Calculated properties

PBEsol run on TiTa₄Fe₅ in P4/mmm, #123 finished: cell volume = 136.1 Å³, number of formula units Z = 1